DFT results

Crystal  Symmetry  Theory  Result
Rb2UO4  I4/mmm  DFT (r2SCAN)  total magnetic moment per formula unit 0.00 μB
Rb2ZnNiF6  Fm-3m  r²SCAN+U  magnetic moment per formula unit 0.00 μB